First-principles data

| compound | space group | system | method | mean atomic volume [Å^3/atom] |
|---|---|---|---|---|
| SrLaS2F | P4/nmm | - | r2SCAN meta-GGA | 24.3 |
| lecontite (NH4NaSO4·2H2O) | - | - | r²SCAN+rVV10 | 9.2 |
| Zn4S3Se | I4/mmm | - | r2SCAN meta-GGA | 16.9 |
| Mg2NiCu | Fm-3m | - | r2SCAN meta-GGA | 14.4 |
| HgCdC4N4S4 | I-4 | -3% uniaxial strain along [100] | GGA-PBEsol | 21.4 |
| ilmenite-type ZnGeO3 | R-3 | - | HSE06 hybrid DFT | 9.9 |
| Mg2PtAg | Fm-3m | - | GGA-PBEsol | 16.4 |
| Lu15YO24 | C2 | - | r2SCAN meta-GGA | 14.0 |